Calculated properties

Q: What does PET-OMat, harmonic, on a structure that the potential relaxed and DFT didn't give for Mg3VN2Se2 [Cmcm]?
A: The frequency of the softest zone-centre optic mode with a machine-learning interatomic potential (negative when imaginary) is 12 cm-1, the highest Γ-point phonon frequency without LO-TO splitting (machine-learning potential) is 915 cm-1, the MLIP-predicted frequency of the softest cell-doubling mode (negative for an unstable mode) is -27 cm-1, the largest imaginary phonon frequency from a machine-learning potential (given as negative, 0 if none) is -27 cm-1 and the upper limit of the phonon spectrum predicted by an ML potential is 915 cm-1.

Task: estimate the a learned potential, harmonic, on a structure that the potential relaxed and DFT didn't result for Ni15Sb2As4 [P63cm] (element: Sb).
Answer: frequency of the softest zone-centre optic mode with a machine-learning interatomic potential (negative when imaginary) 35 cm-1, highest Γ-point phonon frequency without LO-TO splitting (machine-learning potential) 305 cm-1, MLIP-predicted frequency of the softest cell-doubling mode (negative for an unstable mode) 26 cm-1, largest imaginary phonon frequency from a machine-learning potential (given as negative, 0 if none) 0 cm-1, upper limit of the phonon spectrum predicted by an ML potential 308 cm-1 and mean phonon frequency ⟨ω⟩ (MLIP) 174 cm-1

Q: What does PET-MAD, harmonic, on a structure that the potential relaxed and DFT didn't give for Sc3NbN4 [P6_3/mmc]?
A: The frequency of the softest zone-centre optic mode with a machine-learning interatomic potential (negative when imaginary) is 84 cm-1, the highest Γ-point phonon frequency without LO-TO splitting (machine-learning potential) is 682 cm-1, the MLIP-predicted frequency of the softest cell-doubling mode (negative for an unstable mode) is 45 cm-1, the largest imaginary phonon frequency from a machine-learning potential (given as negative, 0 if none) is 0 cm-1, the upper limit of the phonon spectrum predicted by an ML potential is 682 cm-1 and the mean phonon frequency ⟨ω⟩ (MLIP) is 391 cm-1.

Q: What does PET-MAD, harmonic, on a structure that the potential relaxed and DFT didn't give for GeTaO4 [Fmm2]?
A: The frequency of the softest zone-centre optic mode with a machine-learning interatomic potential (negative when imaginary) is 37 cm-1, the highest Γ-point phonon frequency without LO-TO splitting (machine-learning potential) is 905 cm-1, the MLIP-predicted frequency of the softest cell-doubling mode (negative for an unstable mode) is 33 cm-1, the largest imaginary phonon frequency from a machine-learning potential (given as negative, 0 if none) is 0 cm-1, the upper limit of the phonon spectrum predicted by an ML potential is 932 cm-1 and the mean phonon frequency ⟨ω⟩ (MLIP) is 377 cm-1.

Task: estimate the a learned potential, harmonic, on a structure that the potential relaxed and DFT didn't result for LiBe2GaTe4 [I-42m].
Answer: frequency of the softest zone-centre optic mode with a machine-learning interatomic potential (negative when imaginary) 74 cm-1, highest Γ-point phonon frequency without LO-TO splitting (machine-learning potential) 481 cm-1, MLIP-predicted frequency of the softest cell-doubling mode (negative for an unstable mode) 50 cm-1, largest imaginary phonon frequency from a machine-learning potential (given as negative, 0 if none) 0 cm-1, upper limit of the phonon spectrum predicted by an ML potential 493 cm-1 and mean phonon frequency ⟨ω⟩ (MLIP) 231 cm-1